Simulation summary

compound & symmetry & method & result \\
\hline
NiPd₅Cu₂ & Pbam, #55 & r²SCAN & ρλ figure of merit along the worst transport axis 14.6 ×10⁻¹⁶ Ω m²; degree of transport spin polarisation 40 % \\
Au₅GaBi & P4/mmm, #123 & r²SCAN & ρλ figure of merit along the worst transport axis 14.2 ×10⁻¹⁶ Ω m² \\
Mg2RhIrO8 & Cmmm & r²SCAN & ρλ figure of merit along the worst transport axis 535 ×10⁻¹⁶ Ω m²; degree of transport spin polarisation 86 % \\
AuIn₄ & Ccce, #68 & r²SCAN & ρλ figure of merit along the worst transport axis 15.7 ×10⁻¹⁶ Ω m² \\
La2Ag4Al5 & Immm & r²SCAN & ρλ figure of merit along the worst transport axis 39.5 ×10⁻¹⁶ Ω m² \\
La2Pt4BiSb3 & P-4m2 & r²SCAN & ρλ figure of merit along the worst transport axis 49.5 ×10⁻¹⁶ Ω m² \\
HfTiNb & C2/m & r²SCAN & ρλ figure of merit along the worst transport axis 16.9 ×10⁻¹⁶ Ω m² \\
DyPtP & P6̄m2, #187 & r²SCAN & ρλ figure of merit along the worst transport axis 19.2 ×10⁻¹⁶ Ω m² \\
Nb₂Co₂Ga & Immm, #71 & r²SCAN & ρλ figure of merit along the worst transport axis 11.0 ×10⁻¹⁶ Ω m² \\
Sc2TiRu5Si2 & P4/mbm & r²SCAN & ρλ figure of merit along the worst transport axis 19.2 ×10⁻¹⁶ Ω m² \\
Sc6Ag5Zn & Cmmm & r²SCAN & ρλ figure of merit along the worst transport axis 13.6 ×10⁻¹⁶ Ω m² \\
Sr₂Au₃ZnGe₄ & P4̄m2, #115 & r²SCAN & ρλ figure of merit along the worst transport axis 34.5 ×10⁻¹⁶ Ω m² \\
Y8CTe3S3 & R-3m & r2SCAN+rVV10 & ρλ figure of merit along the worst transport axis 99.7 ×10⁻¹⁶ Ω m² \\
Mg5Pd2Pt & Pbam & r²SCAN & ρλ figure of merit along the worst transport axis 15.8 ×10⁻¹⁶ Ω m² \\
Pd2Bi5 & C2/c & r2SCAN+rVV10 & ρλ figure of merit along the worst transport axis 22.7 ×10⁻¹⁶ Ω m² \\
PdAl₄Ge & I4₁/amd, #141 & r²SCAN & ρλ figure of merit along the worst transport axis 25.1 ×10⁻¹⁶ Ω m² \\
TbRhSb & Pnma, #62 & r²SCAN & ρλ figure of merit along the worst transport axis 35.5 ×10⁻¹⁶ Ω m² \\
Y₃RhPd & P1̄, #2 & r²SCAN & ρλ figure of merit along the worst transport axis 30.2 ×10⁻¹⁶ Ω m² \\
YNi₄Rh & Cmmm, #65 & r²SCAN & ρλ figure of merit along the worst transport axis 12.7 ×10⁻¹⁶ Ω m²; degree of transport spin polarisation -2 % \\
Ti₈AlSn₂ & C2/m, #12 & r²SCAN & ρλ figure of merit along the worst transport axis 58.7 ×10⁻¹⁶ Ω m² \\
V2Pd9In & P4/mmm & r²SCAN & ρλ figure of merit along the worst transport axis 69.4 ×10⁻¹⁶ Ω m² \\
YIr3Si2 & P6/mmm & r²SCAN & ρλ figure of merit along the worst transport axis 27.8 ×10⁻¹⁶ Ω m² \\
NdNiSi₂ & Cmcm, #63 & r²SCAN & ρλ figure of merit along the worst transport axis 22.0 ×10⁻¹⁶ Ω m² \\
Pt₈Au & Immm, #71 & r²SCAN & ρλ figure of merit along the worst transport axis 6.16 ×10⁻¹⁶ Ω m² \\